- InAl7N5AsP2 [Pm, No. 6]: PBEsol cell volume V 231.1 Å³, number of atoms in the cell 16, volume per atom 14.44 Å³
- Pd6PtAu [P4/mmm]: r2SCAN cell volume 122.4 Å³, number of atoms in the cell 8
- TbBiO2Cl2 [P4/nmm, No. 129]: r²SCAN+rVV10 conventional cell volume 211.6 Å³, number of formula units Z 2
- dmitryivanovite (CaAl2O4): r2SCAN unit cell volume 698.9 Å³, number of formula units Z 8, volume per atom 12.48 Å³
- Sn2OS [P-4m2, No. 115]: rev-vdW-DF2 volume of the conventional unit cell (4 atoms) 88.37 Å³
- Ru4Al3Sn [Pmmm]: r2SCAN unit cell volume 112.6 Å³, number of formula units Z 1
- SmOI [P4/nmm, No. 129]: r²SCAN+rVV10 cell volume 147.7 Å³, number of formula units Z 2, volume per atom 24.61 Å³
- LiPt3B [P6/mmm, No. 191]: PW91 cell volume V (Z = 2) 146.9 Å³, volume per atom 14.69 Å³